Computed values

Ra2In2O5 (space group Ima2), In vacancy, site 4b at 0.25 0.56 0.02 | HSE | transition level above valence band (+2/+1) 0.29 eV | transition level below conduction band (+2/+1) 1.60 eV | transition level above valence band (+1/0) 0.73 eV | transition level below conduction band (+1/0) 1.15 eV | transition level above valence band (0/-1) 1.34 eV | transition level below conduction band (0/-1) 0.55 eV
Ba2N2O12Si6Sr (space group P-3) | HSE | electronic permittivity 2.86 | refractive index 1.69 | birefringence 0.001 | reflectance below the gap 0.066 | electronic polarisability 28.4 Å³ per formula unit
Ba2OTe (space group P4/nmm), P-for-O substitution (P_{O}), 1/8 substitution | GGA-PBEsol | calculated gap between filled and empty levels 0.344 eV
BaSF (space group C2/m) | HSE | lowest optical phonon at the zone centre (negative if imaginary) 71.66 cm⁻¹
AuMnO3 (space group P2_1/m) | r²SCAN+U | hole mass (along b) 3.4 m_e | hole mass (along a) 4.9 m_e | hole mass (normal to the ab plane) 29 m_e
CNa2O3 (space group C2/m), holes in the valence band | r²SCAN + SOC | Seebeck coefficient at 900 K (doping 1e+18 per cm³) 814 μV/K | Seebeck coefficient at 900 K (doping 1e+19 per cm³) 616 μV/K | Seebeck coefficient at 900 K (doping 1e+20 per cm³) 418 μV/K | Seebeck coefficient at 900 K (doping 1e+21 per cm³) 222 μV/K
ordered Hg0.5Cd1.5InAsS2 (space group Pm) | ensemble Monte Carlo (on r²SCAN's valleys corrected by HSE06) | maximum drift velocity of electrons 2.35 10⁷ cm/s | field at which electrons reach 90% of their maximum velocity 12 kV/cm | electron mobility along the field by Monte Carlo 2400 cm²/(V s) | mean velocity of electrons over their first 50 nm at 100 kV/cm 4.74 10⁷ cm/s
AgCu3F9 (space group P2_1/m), (010) face, top layer AgF2 (out of AgF3), then 3 F and, on the other side, top layer F (out of AgF3), then 3 F | r²SCAN | mean surface energy 0.52 J/m² | mean tensile surface stress averaged over directions 0.6 N/m
Ga8Pd4Y (space group I4/mmm) | r²SCAN | mean Bader charge (Y) 1.68 e | mean Bader charge (Pd) -0.73 e | mean Bader charge (Ga) 0.16 e
Cl4Cs2Pu (space group I4/mmm) | r²SCAN+U | calculated least direct gap 0.21 eV | calculated band gap with spin-orbit coupling 0.00 eV
C10H13NO (space group P2_1) | r²SCAN+rVV10 | quadrupole coupling size (N) 3.42 MHz | highest NQR line (N) 2.81 MHz
CaCl2H6N2 (space group Imma) | r²SCAN+rVV10 | distance to the next valence band 0.35 eV
InS (space group R3m) | r²SCAN and r²SCAN+rVV10 | static dielectric constant 8.8
Ag2HgSe3SnTe (space group Cm) | GGA-PBEsol | formation energy -0.17 eV per atom
AuSe2Y (space group R-3m) | LDA | electron effective mass 0.27 electron masses
K4TlF5 (space group Immm) | r²SCAN | field gradient Vzz (Tl) -3.77 ×10²¹ V/m² | field gradient's asymmetry (Tl) 0.49